| compound | space group | system | theory | remark | one-third of the trace of the high-frequency dielectric tensor | long-wavelength index of refraction (isotropic average) |
|---|---|---|---|---|---|---|
| Lu2O2Te | P-3m1 | on the lattice of Lu2O2Se | PBEsol | doubtful | 7.174 | 2.678 |